Calculated properties

When GdCuSb₂ [P4/nmm] is calculated with r²SCAN, the average vacancy-set energy is 0.69 eV.